| compound | functional | remark | valence offset (film less substrate) [eV] | conduction offset (film less substrate) [eV] |
|---|---|---|---|---|
| R-3m RbErO2(10-14) on P-3m1 SrMg2N2(10-11) | r2SCAN+rVV10 with HSE06 band edges | 4f levels left out | -2.18 | -0.0382 |
| AgGaTe2(110) on an InGaSb2(112) [zincblende (110)] substrate, fit 2 | r2SCAN+rVV10 | not checked against measurements | -0.41 | 0.35 |
| P63/mmc WSe2(0001) on I-42d CuInSe2(101) | r2SCAN+rVV10 with HSE06 band edges | - | 0.50 | 1.18 |
| CuInTe2(110) on a ZnSnSb2(110) substrate | r2SCAN+rVV10 with HSE06 band edges | not checked against measurements | -0.40 | 0.07 |